With r²SCAN+rVV10, we obtain for K4TlCl5 [Immm] a mh* along b of 0.34 m_e and a hole mass along the a-axis of 19 m_e.